Calculated properties

Y2InAs in R-3m | r2SCAN+rVV10 | E_form: -1.12 eV/atom
In2Y7CN4 in P-3m1, #164, spin-orbit: if heavy | isotropic Eliashberg theory in r2SCAN | isotropic Migdal–Eliashberg critical temperature: 0.1 K
Rh2SrP2 in P3_221, #154 | HSE | calculated Eg^dir: 0.60 eV | calculated Eg^SOC: 0.41 eV | calculated direct band gap with SOC: 0.56 eV
Ir2NiSr3O9 in P-3m1, #164 | r2SCAN+U | closest Ir–O contact distance: 1.92 Å | closest Ni–O contact distance: 2.02 Å | closest Sr–O contact distance: 2.72 Å